DFT results

Compound & Space group & Theory & Result \\
\hline
InGa5Sb6 & P3m1, #156 & HSE12s & cell volume 358.5 Å³; number of atoms in the cell 12 \\
CoB & Cmcm, #63 & rev-vdW-DF2 & cell volume (8 atoms) 62.05 Å³; volume per atom 7.756 Å³ \\